Calculated properties

We ran r²SCAN on Na2NbReO6 (P21/c) and found that its magnetic moment per atom is 0.0 μB/atom. We ran r2SCAN+rVV10 on NaLiMgS2 (P3m1) and found that its magnetic moment per atom is 0.0 μB/atom. We ran DFT-LDA on MgMnP (P4/nmm) (remark: doubtful: it relaxed to a cell whose proportions differ from the given one's by over 8%) and found that its magnetic moment per atom is 0.1 μB/atom. When LaCoNiIr3 (P-6m2) is calculated with r²SCAN (remark: the magnetic order is undecided), the magnetic moment per atom is 0.0 μB/atom. When GaRh12Sb11Se12 (P3) is calculated with r2SCAN+rVV10, the magnetic moment per atom is 0.0 μB/atom. We ran PBEsol+SOC on WTi2S6 (P-31m) and found that its magnetic moment per atom is 0.2 μB/atom. When Ni3CuBe2 (P4/mmm) is calculated with r2SCAN+rVV10, the magnetic moment per atom is 0.0 μB/atom. When Ti4Ru3Cu3 (Pnma) is calculated with r²SCAN, the magnetic moment per atom is 0.0 μB/atom. We ran SCAN+rVV10 on Mn6SiGe3 (R3m) and found that its magnetic moment per atom is 1.6 μB/atom. When MgYNiCu (F-43m) (lattice parameters set to MgScNiCu values) is calculated with HLE17, the magnetic moment per atom is 0.0 μB/atom. We ran r²SCAN on Y2ZrIn3 (P4/mmm) and found that its magnetic moment per atom is 0.0 μB/atom. When Li2CrO2F (P-3m1) is calculated with r2SCAN+U, the magnetic moment per atom is 0.0 μB/atom.